Calculated properties

r2SCAN-L gives tetragonal intermetallic Zr3Pd5 (space group #123) (+0.75% uniaxial strain along [110]) a density of states within about 0.2 eV of the Fermi level of 0.554 states/eV per atom.